Simulation summary

According to r2SCAN meta-GGA, AgScSnS4 (No. 74) has a highest longitudinal-optic (LO) polar mode frequency of 363 cm^-1. According to r²SCAN+U and HSE06, ScTi2O5 (No. 9) has a highest longitudinal-optic (LO) polar mode frequency of 796 cm^-1. According to r²SCAN+U and HSE06, CrHPO3·2H2O (P212121) has a highest longitudinal-optic (LO) polar mode frequency of 3643 cm^-1. According to r2SCAN meta-GGA, 2-MnP4 has a highest longitudinal-optic (LO) polar mode frequency of 534 cm^-1.